Simulation summary

Compound & Space group & Theory & Remark & Result \\
\hline
La2MnFeO6 & R-3 & PET-OMat-S (machine-learned potential) & - & volume of the unit cell (hexagonal axes) 373.5 Å³; number of atoms in the cell 30 \\
TeTi$_2$ & Pnnm & r²SCAN & - & volume of the conventional unit cell (36 atoms) 694.1 Å³ \\
FeO$_4$Ru & Imm2 & r²SCAN & doubtful: the cell isn't fully relaxed & volume of the unit cell 239.2 Å³; number of formula units Z 4 \\
O$_9$Pb$_3$TiZr$_2$ & Pm & MACE-MPA-0 (machine-learned potential) & - & unit-cell volume (Z = 1) 220.4 Å³; volume per atom 14.70 Å³ \\
Hf4ZnSi & P4/mcc & LDA & - & conventional cell volume (12 atoms) 215.0 Å³ \\
CoLi$_2$NiO$_4$ & I$\bar{4}$m2 & MACE-MPA-0 (machine-learned potential) & - & unit cell volume 143.5 Å³; number of formula units Z 2 \\
Co$_4$InMnTl$_2$ & Pmmm & SevenNet-l3i5 (machine-learned potential) & doubtful: it relaxed to a cell whose proportions differ from the given one's by over 8% & unit cell volume 125.9 Å³; number of formula units Z 1 \\
cubic perovskite KMnF3 & Pm-3m & PET-OMat-S (machine-learned potential) & - & cell volume V 77.46 Å³; number of atoms in the cell 5 \\
Cu$_2$RuTa & I4/mmm & r²SCAN & - & unit cell volume (Z = 2) 108.2 Å³; volume per atom 13.52 Å³ \\
GeSe & P3m1 & LDA & doubtful: it relaxed to a cell whose proportions differ from the given one's by over 8% & unit cell volume 46.52 Å³; number of formula units Z 1 \\
Ba$_2$O$_8$P$_2$Pd & C2/m & r²SCAN & - & volume of the conventional unit cell 425.1 Å³; number of atoms in the cell 26 \\
CsInPt$_2$ & I$\bar{4}$2d & r²SCAN & - & cell volume 476.0 Å³; number of formula units Z 4 \\
InZr3N4 & Pm-3m & r²SCAN & - & volume of the unit cell (Z = 1) 98.88 Å³ \\
BaCu3PSe5 & P1 & r²SCAN & - & conventional cell volume (Z = 8) 1942 Å³ \\
OsCrLaO$_6$ & No. 163 & r2SCAN+rVV10 & - & unit-cell volume (18 atoms) 232.9 Å³ \\
GaN$_2$Sc & Cm & HSE & - & volume of the conventional unit cell 199.5 Å³; number of atoms in the cell 16; volume per atom 12.47 Å³ \\
TeMo3O12 & Pm & rVV10 & - & volume of the conventional unit cell 205.3 Å³; number of atoms in the cell 16; volume per atom 12.83 Å³ \\
LaCoSb & Cmcm & r²SCAN & - & unit cell volume (Z = 4) 294.6 Å³ \\
chalcopyrite MgP$_2$Si & I$\bar{4}$2d & r²SCAN & - & unit-cell volume 333.8 Å³; number of atoms in the cell 16 \\
Mg2GeZnO4 & R3m & SevenNet-l3i5 (machine-learned potential) & - & conventional cell volume (hexagonal axes, Z = 3) 254.9 Å³ \\
As$_4$Ba$_3$Fe$_4$P$_2$Zn$_2$ & I4mm & r²SCAN & - & unit cell volume (Z = 2) 637.5 Å³ \\
InP & - & r2SCAN+rVV10 & - & volume of the unit cell 203.9 Å³; number of formula units Z 4 \\
As$_4$GeSnZn$_2$ & I$\bar{4}$ & r²SCAN & - & volume of the unit cell 382.4 Å³; number of atoms in the cell 16; volume per atom 23.90 Å³ \\
HfSnO4 & Cmmm & CHGNet 0.3.0+D3(BJ) (machine-learned potential) & - & cell volume 149.6 Å³; number of formula units Z 2 \\